Ca2TaMoO6 (space group #14) by r²SCAN -> calculated E_P at the smallest direct gap 0.03 eV